Al4Ga3Nb2 in C2/m by r²SCAN => electrons per atom (filled shells, Al 3p) 2.0, band centre from the Fermi level (filled shells, Al 3p) -3.96 eV
Ga3Pd2Zr2 in C2/m by r²SCAN => electrons per atom (filled shells, Ga 4p) 2.3, band centre from the Fermi level (filled shells, Ga 4p) -3.50 eV
KAgHfTe3 in P21/m by r2SCAN+rVV10 => electrons per atom (filled shells, K 3p) 6.0, band centre from the valence band top (filled shells, K 3p) -14.53 eV, electrons per atom (filled shells, Ag 4d) 9.9, band centre from the valence band top (filled shells, Ag 4d) -4.73 eV, electrons per atom (filled shells, Hf 5d) 2.8, electrons per atom (filled shells, Te 5s) 1.8
Rb2PmDySe4 in P2/m by r2SCAN+rVV10 => electrons per atom (filled shells, Rb 4p) 6.0, band centre from the valence band top (filled shells, Rb 4p) -10.44 eV, electrons per atom (filled shells, Pm 5d) 1.8, electrons per atom (filled shells, Dy 5d) 1.8, electrons per atom (filled shells, Se 4p) 4.9, band centre from the valence band top (filled shells, Se 4p) -1.47 eV
LaAt2Br in Cmcm by r2SCAN+rVV10 => electrons per atom (filled shells, La 5d) 1.8, electrons per atom (filled shells, La 4f) 0.2, band centre from the valence band top (filled shells, La 4f) -1.40 eV, electrons per atom (filled shells, At 6p) 5.2, band centre from the valence band top (filled shells, At 6p) -1.63 eV, electrons per atom (filled shells, Br 4p) 5.4
cementite-type Pd3Si by r²SCAN => electrons per atom (filled shells, Pd 4d) 9.3, band centre from the Fermi level (filled shells, Pd 4d) -3.26 eV, electrons per atom (filled shells, Si 3p) 2.6, band centre from the Fermi level (filled shells, Si 3p) -4.71 eV
Ga2Zn2La in I4/mmm by r²SCAN => electrons per atom (filled shells, Ga 4s) 1.3, band centre from the Fermi level (filled shells, Ga 4s) -6.28 eV, electrons per atom (filled shells, Ga 4p) 2.5, band centre from the Fermi level (filled shells, Ga 4p) -2.94 eV
BiCeSr2O6 in P21/c by r²SCAN => electrons per atom (filled shells, Bi 6p) 1.2, band centre from the Fermi level (filled shells, Bi 6p) -4.88 eV, electrons per atom (filled shells, O 2p) 5.0, band centre from the Fermi level (filled shells, O 2p) -3.07 eV
LaNi2B in P6222 by r²SCAN => electrons per atom (filled shells, B 2p) 2.5, band centre from the Fermi level (filled shells, B 2p) -3.16 eV
PbCdSe2O8 in R-3 by r²SCAN => electrons per atom (filled shells, Se 4p) 1.4, band centre from the valence band top (filled shells, Se 4p) -5.10 eV, electrons per atom (filled shells, O 2p) 4.9, band centre from the valence band top (filled shells, O 2p) -2.06 eV
SnRb3S3 in C2/m by r2SCAN+rVV10 => electrons per atom (filled shells, Rb 4p) 6.0, band centre from the valence band top (filled shells, Rb 4p) -10.71 eV, electrons per atom (filled shells, Sn 5s) 1.2, band centre from the valence band top (filled shells, Sn 5s) -7.69 eV, electrons per atom (filled shells, Sn 5p) 2.2, electrons per atom (filled shells, S 3p) 5.0
InZn2Zr3 in P4/mmm by r²SCAN => electrons per atom (filled shells, In 5p) 2.3, band centre from the Fermi level (filled shells, In 5p) -2.85 eV
Ni4Sb in I4/m by r²SCAN => electrons per atom (filled shells, Ni 3d) 8.9, band centre from the Fermi level (filled shells, Ni 3d) -1.86 eV, electrons per atom (filled shells, Sb 5s) 1.5, band centre from the Fermi level (filled shells, Sb 5s) -11.24 eV, electrons per atom (filled shells, Sb 5p) 3.6, band centre from the Fermi level (filled shells, Sb 5p) -5.38 eV
NbFeB in P-62m by r²SCAN => electrons per atom (filled shells, Nb 4d) 4.2, band centre from the Fermi level (filled shells, Nb 4d) -3.06 eV, electrons per atom (filled shells, Fe 3d) 6.7, band centre from the Fermi level (filled shells, Fe 3d) -2.43 eV, electrons per atom (filled shells, B 2p) 2.7, band centre from the Fermi level (filled shells, B 2p) -3.52 eV
Be4SrLi2O6 in P4/ncc by r²SCAN => electrons per atom (filled shells, O 2p) 5.1, band centre from the valence band top (filled shells, O 2p) -2.13 eV
InAu2La2 in P4/mbm by r²SCAN => electrons per atom (filled shells, In 5s) 1.3, band centre from the Fermi level (filled shells, In 5s) -5.23 eV, electrons per atom (filled shells, In 5p) 2.2, band centre from the Fermi level (filled shells, In 5p) -1.76 eV
Y2CrRuO7 in Imma by r2SCAN+U => electrons per atom (filled shells, O 2p) 4.9, band centre from the Fermi level (filled shells, O 2p) -3.82 eV
MnNiRh4Ga2 in P4/mmm by r²SCAN => electrons per atom (filled shells, Mn 3d) 5.5, band centre from the Fermi level (filled shells, Mn 3d) -2.68 eV, electrons per atom (filled shells, Ni 3d) 8.6, band centre from the Fermi level (filled shells, Ni 3d) -2.60 eV, electrons per atom (filled shells, Rh 4d) 8.4, band centre from the Fermi level (filled shells, Rh 4d) -2.78 eV
AmSO5H in P21/c by r²SCAN => electrons per atom (filled shells, Am 6d) 1.1, band centre from the valence band top (filled shells, Am 6d) -5.32 eV, electrons per atom (filled shells, Am 5f) 6.2, band centre from the valence band top (filled shells, Am 5f) -0.52 eV, electrons per atom (filled shells, H 1s) 0.3, band centre from the valence band top (filled shells, H 1s) -6.51 eV
ReCs2Br5F in I4mm by r2SCAN+rVV10 => electrons per atom (filled shells, F 2p) 5.6, band centre from the valence band top (filled shells, F 2p) -4.44 eV
AlNaGe2O6 in C2/c by r²SCAN => electrons per atom (filled shells, O 2p) 5.1, band centre from the valence band top (filled shells, O 2p) -1.94 eV
CdTl2K2Cl6 in C2/m by r2SCAN+rVV10 => electrons per atom (filled shells, K 3p) 6.0, band centre from the valence band top (filled shells, K 3p) -11.83 eV, electrons per atom (filled shells, Tl 6s) 1.9, band centre from the valence band top (filled shells, Tl 6s) -3.06 eV, electrons per atom (filled shells, Tl 6p) 0.8, electrons per atom (filled shells, Cd 4d) 10
CoLa4Sb2 in I4/mmm by r2SCAN+rVV10 => electrons per atom (filled shells, La 5d) 2.2, band centre from the Fermi level (filled shells, La 5d) -2.19 eV, electrons per atom (filled shells, La 4f) 0.2, band centre from the Fermi level (filled shells, La 4f) -1.67 eV, electrons per atom (filled shells, Co 3d) 7.9, band centre from the Fermi level (filled shells, Co 3d) -2.32 eV
HfTiAs2 in R3m by r²SCAN => electrons per atom (filled shells, Hf 5d) 3.1, electrons per atom (filled shells, Ti 3d) 3.0, band centre from the Fermi level (filled shells, Ti 3d) -2.21 eV, electrons per atom (filled shells, As 4s) 1.5, band centre from the Fermi level (filled shells, As 4s) -11.94 eV, electrons per atom (filled shells, As 4p) 3.8